First-principles data

- Ni0.75Zn0.25WO4 (No. 13), chemically disordered alloy: HSE06 hybrid DFT theoretical energy gap 4.10 eV
- Ba2CrNpS6 (C2/m): r2SCAN meta-GGA theoretical energy gap 0.38 eV
- orthorhombic As2HfSe2Zr (No. 44): HSE06 hybrid DFT theoretical energy gap 0.00 eV
- monoclinic Cl7In3U (No. 8): HSE06 hybrid DFT theoretical energy gap 2.09 eV
- tetragonal N3YZr2 (No. 139), under biaxial strain of +1% in the (001) plane, other dimensions fixed: HSE06 hybrid DFT theoretical energy gap 0.00 eV
- monoclinic HfMn2V6 (No. 12): r²SCAN+rVV10 theoretical energy gap 0.00 eV
- tetragonal Hf2NPtTi (No. 123): r2SCAN meta-GGA theoretical energy gap 0.00 eV
- tetragonal CdNa2Se4Si (No. 121), (0 0 1) slab, 9.9 Å thick: HSE06 hybrid DFT theoretical energy gap 0.66 eV
- rocksaline MgMoN2, uniaxial strain ∥ [11-20]: +0.5%: GLLB-SC theoretical energy gap 1.09 eV
- MgTiNi2Bi2 (R3m): r2SCAN meta-GGA theoretical energy gap 0.13 eV
- tetragonal Al3PtRu2 (No. 123), at 5 gigapascals: HSE06 hybrid DFT theoretical energy gap 0.00 eV
- tetragonal TiV (No. 129), (0 0 1) slab, 6.4 Å thick: r²SCAN+D3(BJ) theoretical energy gap 0.00 eV
- tetragonal O4SnZr (No. 109): HSE06 hybrid DFT theoretical energy gap 4.05 eV
- monoclinic AsHgP (No. 5): DFT (PBEsol) theoretical energy gap 0.00 eV
- BaSr2Mg2 (P4/mbm): r2SCAN meta-GGA theoretical energy gap 0.00 eV
- HfTiO4 (C2/m): HSE06 hybrid DFT theoretical energy gap 4.35 eV [experiment: HfTiO4 (orthorhombic, Pbcn): optical gap = 3.42 eV (nanostructure, nanocrystalline sputtered film, allowed indirect transition, optical transmission)]
- monoclinic AgCe2Li3Se6 (No. 12): HSE06 hybrid DFT theoretical energy gap 1.36 eV
- trigonal BaPd2Sb2Zr (No. 164): HSE06 hybrid DFT theoretical energy gap 0.00 eV
- cubic GeSn3Ta4 (No. 215): HSE06 hybrid DFT theoretical energy gap 0.00 eV
- trigonal Br6HfNi (No. 163): HSE06 hybrid DFT theoretical energy gap 3.71 eV
- La4GaGe3 (Pmm2): r2SCAN meta-GGA theoretical energy gap 0.00 eV
- MnF4 (Cmce): HSE06 hybrid DFT theoretical energy gap 2.96 eV
- orthorhombic calcium metavanadate (No. 31): HSE06 hybrid DFT theoretical energy gap 3.96 eV
- monoclinic Ce4O11U2 (No. 5): HSE06 hybrid DFT theoretical energy gap 0.32 eV
- monoclinic bismuth antimonide (No. 10): HSE06 hybrid DFT theoretical energy gap 0.00 eV
- Rb2CuAgZn2Se4 (C2/m): HISS theoretical energy gap 3.08 eV
- tetragonal Pd3PtSr2Zn4 (No. 115): r2SCAN meta-GGA theoretical energy gap 0.00 eV
- orthorhombic Ba2BiSbSe5 (No. 36): HSE06 hybrid DFT theoretical energy gap 0.24 eV
- Cs2Ga2As2O (C2/m): PBEsol+D3 theoretical energy gap 0.96 eV
- AgBiOTe (P4/nmm): r2SCAN meta-GGA theoretical energy gap 0.33 eV
- FeGaAl (I4mm), at 8 GPa: PBE0 theoretical energy gap 1.83 eV
- CaIr(BO3)2 (R-3): HSE06 hybrid DFT theoretical energy gap 1.79 eV